DFT results

We ran DFT-PBEsol on wurtzite MgSe ((0001)-plane biaxial strain: -1%) and found that its lowest q = 0 optical phonon frequency ν_opt (minus sign if imaginary) is 51.76 cm⁻¹, its directionally averaged lattice thermal conductivity κL at room temperature is 16.08 W m-1 K-1, its κph(300 K) perpendicular to the c axis is 15.22 W m-1 K-1, its lattice thermal conductivity κL along c at room temperature is 17.79 W m-1 K-1 and its Tr(κL)/3 at room temperature with zero isotopic mass variance is 17.13 W m-1 K-1. When Hg4O2BrF (P-1, no. 2) is calculated with r2SCAN+rVV10, the ΔHf is -0.66 eV atom⁻¹. We ran DFT-r2SCAN on KTiSbO5 (Cc) and found that its average volume per atom is 14.4 A^3/atom. We ran DFT-r2SCAN on AlGe2Si5 (P-4m2) (no spin) and found that its ΔHf is 0.05 eV atom⁻¹.